First-principles data

Compound & Symmetry & Theory & Harmonic heat capacity at 298 K by r2SCAN [J/(mol K)] \\
\hline
BaIn$_2$O$_4$ & #227 & r2SCAN, harmonic, at constant volume & 146.3 \\
KWO$_3$ & #221 & r2SCAN+rVV10, harmonic, at constant volume & 96.0 \\
Hf$_2$ReB$_2$ & #127 & r2SCAN, harmonic, at constant volume & 100.5 \\
Be$_4$GeTe$_5$ & #156 & r2SCAN+rVV10, harmonic, at constant volume & 215 \\